1. Li4Ni3SnO8 (space group No. 12): r2SCAN+U unit cell volume 290.9 Å³, number of formula units Z 2, volume per atom 9.090 Å³
2. NaCaMnO4 (space group No. 63): r2SCAN+U volume of the unit cell (Z = 4) 380.5 Å³
3. Ca2La3Ge5 (space group No. 194): DFT (r2SCAN) unit cell volume 580.8 Å³, number of formula units Z 2
4. InAlNSb (space group No. 17): DFT (r2SCAN) (remark: doubtful: it relaxed to a cell whose proportions differ from the given one's by over 8%) volume of the unit cell 166.6 Å³, number of atoms in the cell 8, volume per atom 20.83 Å³